Calculated properties

- KNiF₃ (potassium nickel trifluoride) in I4/mcm: DFT (PBEsol) (remark: not the ground state) net magnetic moment 2.0 μB/formula unit
- Sc3GaO4 in R-3: DFT (r2SCAN) magnetic moment 0.00 μB/formula unit
- Sb2SiO5 in P21/c: DFT (PBEsol) magnetic moment 0.00 μB/formula unit
- ZnRb₄SbCl₃ in P4/nmm: hybrid DFT (HSE06) total spin moment 0.00 μB per formula unit
- Mn₂Hg₂S₃Te in Pm: HSEsol magnetic moment 0.00 μB per formula unit
- MgCs₄C₁₆ in P3̄m1: DFT (r2SCAN) total magnetic moment 0.00 μB/formula unit
- Sn₂TeSe in P2₁/m: r2SCAN+rVV10 total spin moment 0.00 μB per formula unit
- BaSrRu2O6 in Imm2: DFT (PBEsol) (remark: another spin order may be lower) total magnetic moment 3.43 μB/formula unit
- MoW₃ in Fm3̄m: DFT (r2SCAN) magnetic moment 0.00 μB/formula unit
- semi-Heusler copper manganese antimonide: DFT (r2SCAN) total magnetic moment per formula unit 0.00 μB
- cadmoindite (cadmium indium sulfide): DFT (r2SCAN) total magnetic moment per formula unit 0.00 μB
- GaPd₄Mn₃ in I4/mmm: DFT (r2SCAN) total spin moment 4.61 μB/formula unit
- Li2Ba3UO6 in C2/m: r2SCAN+U total magnetic moment 0.00 μB/formula unit
- AuCu₅S₄ in P4̄: DFT (r2SCAN) magnetic moment per formula unit 0.00 μB
- PbSc₂Te in P6̄m2: r2SCAN+rVV10 magnetic moment per formula unit 0.00 μB
- ScCN₂Br in Pmma: DFT (r2SCAN) magnetic moment 0.00 μB/formula unit
- Al₂Ag₅O₄ in P3̄m1: DFT (r2SCAN) total magnetic moment 0.00 μB per formula unit
- Ir2Co5Ni in C2/m: DFT (LDA) (remark: another spin order may be lower) magnetic moment 7.66 μB per formula unit
- NiPt3Ge in Pnma: DFT (r2SCAN) total spin moment per formula unit 0.00 μB
- GaIrY in Pnma: DFT (PBE) total magnetic moment 0.00 μB per formula unit
- Co₈Mn₄VTa₃ in Pm3̄m: DFT (PBEsol) (remark: another spin order may be lower) total spin moment per formula unit 23.04 μB
- famatinite Cu₃SbS₄ in I4̄2m: HSE06+D3 total spin moment 0.00 μB per formula unit
- ZrTi2N4 in Fd-3m: r2SCANh magnetic moment 0.00 μB/formula unit
- WC-type niobium mononitride: DFT (r2SCAN) total spin moment 0.00 μB per formula unit